Calculations on Ba2Zr2O5 (space group Imma) with r²SCAN yield an ε1 at 633 nm of 3.8 and an imaginary part of the dielectric function at 633 nm of 2.4.
With r²SCAN, we obtain for monoclinic Al₁₁PtSr (space group C2/m, #12) an ε1 at 633 nm of -25 and an imaginary part of the dielectric function at 633 nm of 30.
With r²SCAN, we obtain for CaLaPdSn2 (space group C2/m) an ε1 at 633 nm of 5.1 and an imaginary part of the dielectric function at 633 nm of 17.
With r²SCAN, we obtain for hexagonal copper monoselenide an ε1 at 633 nm of 7.2 and an imaginary part of the dielectric function at 633 nm of 7.1.